According to lab measurements, CuAlSe2 (chalcopyrite, I-42d, Z = 4) has a unit cell volume of 344 Å³.